{"formula": "K₂SF₂Cl₄", "sg": "I4/mmm, No. 139", "xc": "r²SCAN", "unit-cell volume [Å³]": 414.0, "number of formula units Z": 2, "volume per atom [Å³]": 23.00}
{"formula": "HfPtGe", "sg": "Pnma, No. 62", "xc": "r²SCAN", "conventional cell volume (12 atoms) [Å³]": 201.0}
{"formula": "MnCu₂Ga", "sg": "Fm3̄m, No. 225", "xc": "SevenNet-0 (machine-learned potential)", "volume of the unit cell (Z = 4) [Å³]": 211.0}
{"formula": "ZrTaAl2", "sg": "P4/mmm", "xc": "PET-OMAD-S (machine-learned potential)", "volume of the conventional unit cell [Å³]": 69.85, "number of atoms in the cell": 4}
{"formula": "CaCu₂Sn₂", "sg": "C2/m, No. 12", "xc": "GGA-PBEsol", "unit cell volume [Å³]": 206.6, "number of formula units Z": 2}
{"formula": "ZrPd", "sg": "Cmcm, No. 63", "xc": "PBE0", "cell volume [Å³]": 151.2, "number of formula units Z": 4}
{"formula": "TiCoCu2", "sg": "P4mm", "xc": "GGA-PBEsol", "unit-cell volume (4 atoms) [Å³]": 48.43}
{"formula": "erbium monosulfide", "sg": "Fm3̄m, No. 225", "xc": "MACE-MPA-0 (machine-learned potential)", "remark": "not the ground state", "cell volume (Z = 4) [Å³]": 163.0}